Calculated properties

Experimentally, SiO2 (amorphous, fused quartz) has a refractive index of 1.46 (visible). Experimentally, SiO2 (α-quartz, P3121) has an exciton binding energy of 0.6 eV (single crystal, approximate, absorption edge minus first exciton peak). HSE06+BSE gives beta-cristobalite SiO$_{2}$ [#122] a binding energy of the lowest direct exciton of 1.345 eV and a refractive index at 589 nm with excitons of 1.545.